crystal  space group  method  remark  total magnetization per formula unit [Bohr magnetons]
trigonal Li3GaC3  P-3m1  r²SCAN+rVV10  -  0.37
orthorhombic ScOBr (scandium oxybromide)  Pmmn  optB86b-vdW  -  0.00
monoclinic K2MgFeCl6  C2/m  r²SCAN+U  -  0.00
monoclinic TaVMo2S6Se2  Pm  rev-vdW-DF2  another spin order may be lower  0.81